Computed values

Ca3MgO4 (Pmmm), (010) surface plane, CaMgO2-terminated, with Ca2O2 beneath, from the bulk band edges; HSE06 hybrid DFT; CBM depth below vacuum -0.01 eV